DFT results

DFT-PBE run on tetragonal cesium gold bromide Cs₂AuBr₄ [I4/mmm] finished: conventional cell volume (Z = 2) = 548.0 Å³, volume per atom = 39.14 Å³
DFT-r2SCAN run on monoclinic AsPO₄ [Cc] finished: unit-cell volume = 314.4 Å³, number of atoms in the cell = 24
PET-OMat-S (machine-learned potential) run on Cd2AsCl [P-6m2] finished: conventional cell volume = 100.4 Å³, number of atoms in the cell = 4, volume per atom = 25.11 Å³
DFT-r2SCAN run on monoclinic Au-Zn-Al compound Au₈Zn₂Al [C2/m] finished: cell volume = 369.3 Å³, number of formula units Z = 2, volume per atom = 16.79 Å³
DFT-PBE run on monazite europium phosphate finished: unit cell volume (24 atoms) = 297.6 Å³
DFT-r2SCAN run on orthorhombic Cs₈(N₃)₇(OH) [Pmm2] finished: conventional cell volume = 689.1 Å³, number of atoms in the cell = 31, volume per atom = 22.23 Å³
DFT-r2SCAN run on Fe2Co2Zn [R-3m] finished: conventional cell volume (hexagonal axes) = 175.3 Å³, number of formula units Z = 3, volume per atom = 11.69 Å³
DFT-PBE run on PtPd3Si4 [Pm] finished: conventional cell volume = 121.1 Å³, number of formula units Z = 1, volume per atom = 15.14 Å³
DFT-r2SCAN run on Mg3Hf2ZrN6 [C2/m] finished: conventional cell volume (Z = 2) = 271.2 Å³
BEEF-vdW run on monoclinic Sr-Ir-Cd compound SrIrCd₂ [Cm] finished: volume of the conventional unit cell = 213.5 Å³, number of formula units Z = 2
r²SCAN+rVV10 run on Tl4NpO5 [I4/m] finished: cell volume V (Z = 2) = 375.0 Å³
DFT-PBEsol run on monoclinic zinc gallium tin nitride ZnGa₂SnN₄ [Pm] finished: volume of the unit cell = 99.03 Å³, number of atoms in the cell = 8
PBEsol+U run on orthorhombic calcium magnesium vanadium oxide CaMg₂VO₄ [Cmmm] (remark: not the ground state) finished: unit cell volume = 170.8 Å³, number of atoms in the cell = 16
DFT-r2SCAN run on CsRbMgSe2 [I-4m2] finished: unit cell volume = 379.6 Å³, number of formula units Z = 2
MACE-MPA-0 (machine-learned potential) run on RbO4Cl [P42/nmc] finished: unit-cell volume (12 atoms) = 225.4 Å³
r²SCAN+U run on HfTiO4 [P2/c] finished: unit cell volume (12 atoms) = 133.3 Å³
DFT-PBE run on tetragonal zirconium niobium carbide ZrNbC₂ [P4/mmm] finished: cell volume V = 48.33 Å³, number of formula units Z = 1
DFT-r2SCAN run on tetragonal Pd-Co-In compound Pd₂CoIn [P4/mmm] finished: volume of the unit cell (Z = 1) = 61.82 Å³, volume per atom = 15.45 Å³
MACE-MPA-0 (machine-learned potential) run on orthorhombic nickel(II) oxide [Cmcm] finished: unit cell volume = 75.46 Å³, number of atoms in the cell = 8
DFT-HSE06 run on TaMn₂ Laves phase finished: conventional cell volume (Z = 4) = 192.2 Å³
DFT-PBE run on SrTi2HfO6 [R32] finished: unit-cell volume (hexagonal axes) = 358.5 Å³, number of formula units Z = 3, volume per atom = 11.95 Å³
DFT-r2SCAN run on tetragonal Rh-Au compound RhAu₈ [I4/mmm] finished: conventional cell volume (Z = 2) = 307.4 Å³
DFT-PBEsol run on orthorhombic cesium yttrium fluoride CsY₂F₇ [Cmmm] finished: unit cell volume = 348.9 Å³, number of formula units Z = 2
DFT-r2SCAN run on monoclinic hafnium zirconium nitride Hf₅Zr₆N₁₅ [C2/m] finished: volume of the unit cell = 701.0 Å³, number of atoms in the cell = 52
DFT-r2SCAN run on rhombohedral sodium titanium selenide NaTiSe₂ [R3̄m] finished: volume of the conventional unit cell (hexagonal axes, Z = 3) = 254.5 Å³
HISS+SOC run on rhombohedral Ga₅Al₂SbAs₆ [R3m] finished: volume of the conventional unit cell (hexagonal axes, Z = 3) = 978.6 Å³
DFT (LDA) run on K2GaAlO4 [I-4] finished: volume of the conventional unit cell = 225.1 Å³, number of atoms in the cell = 16
PBE+D3 run on beta-lead(II) fluoride finished: cell volume = 212.0 Å³, number of formula units Z = 4
WC run on cubic cesium sodium rhodium chloride Cs₂NaRhCl₆ [Fm3̄m] finished: cell volume V = 1061 Å³, number of atoms in the cell = 40
rigid-ion Morse (force field) run on rhombohedral Ge₃SiO₈ [R3̄] finished: unit cell volume (hexagonal axes) = 313.1 Å³, number of formula units Z = 3, volume per atom = 8.698 Å³
SevenNet-l3i5 (machine-learned potential) run on orthorhombic Ti₃RuCN₃ [Pmm2] finished: unit cell volume = 79.27 Å³, number of formula units Z = 1, volume per atom = 9.909 Å³
DFT-PBEsol run on rhombohedral Mo-Cr-Mn compound Mo₂CrMn₃ [R3̄m] finished: unit cell volume (hexagonal axes, 18 atoms) = 218.7 Å³